Computed values

crystal	symmetry	case	theory	remark	result
Hf0.37Zr0.63Se2	P-3m1	random alloy	DFT-HSE06	-	theoretical band gap with SOC 0.86 eV; theoretical minimum direct band gap over the sampled k-points 1.93 eV; theoretical bandgap bowing coefficient b 0.08 eV
rhombohedral Cu₆Zn	R3̄, rhombohedral	-	DFT-r2SCAN	-	EPC constant λ 0.16; proportion of the total e-ph coupling strength λ carried by the three lowest-lying branches 22 %; superconducting Tc 0.00 K; anisotropic superconducting transition temperature 0.00 K; Sommerfeld constant γ including the electron-phonon factor (1 + λ) 5.4 mJ/(K² mol of formula units); D(EF) including both spins 0.28 per eV per atom
Y2MgRh3	P-3m1	-	DFT-r2SCAN	-	imaginary dielectric function ε2 (interband only) at 3 eV 8.6; imaginary dielectric function ε2 (interband only) at 5 eV 9.3
tetragonal LaGaN	P4/nmm, tetragonal	(210) face	DFT (LDA)	perhaps lowered by a distortion	surface energy per unit area 0.89 J m⁻²
cubic Ba₃LaH₈	Pm3̄m, cubic	-	DFT-r2SCAN	-	magnetization M 0.00 μB/atom
Zn4As2P	Fd-3m	-	DFT-r2SCAN	-	Zn-3d N(EF) per eV per Zn atom 0.023; As-4s N(EF) per eV per As atom 0.005; As-4p N(EF) per eV per As atom 0.99; P-3p N(EF) per eV per P atom 0.14
tetragonal Fe₅Al₃	P4/mbm, tetragonal	-	r²SCAN+DMFT at 600 K with a fixed double counting, paramagnetic	-	paramagnetic DMFT band gap 0.0 eV; largest instantaneous local magnetic moment along one axis from DMFT 2.31 μB; long-time local moment from DMFT 1.78 μB
monoclinic ScInN₂	Cm, monoclinic	-	HISS	without LO-TO splitting	highest Γ-point phonon frequency 646 cm^-1
monoclinic CuMnP₂O₇	C2, monoclinic	-	r²SCAN+U	-	energy above the convex hull 30 meV per atom; crystal density 3.95 g cm⁻³
trigonal Ca₂₄Ru₅VO₃₆	P3̄, trigonal	-	DFT-HSE06	-	crystal density 4.16 g cm⁻³; energy above the lowest-energy combination of other phases 25 meV per atom
Ba2InGa3Al4	P-4m2	-	DFT-r2SCAN	-	ρλ along the worst axis 118 ×10⁻¹⁶ Ω m²
rhombohedral Ba₃Pt₂O₉	R3̄c, rhombohedral	300 K	DFT-r2SCAN	metallic, and in good metals electrons carry most of the heat; the lattice part leaves out scattering by electrons, so may be too high	phononic part of the thermal conductivity for heat flow along the crystallographic a axis 2.2 W/m·K; κL along b 2.2 W/m·K; κph ∥ c 2.1 W/m·K